Computed values

1. BaAu2Ga2 (P4/nmm): r2SCAN volume of the unit cell 228.0 Å³, number of atoms in the cell 10
2. In2B2P3As (P-4m2): LDA volume of the unit cell (8 atoms) 140.9 Å³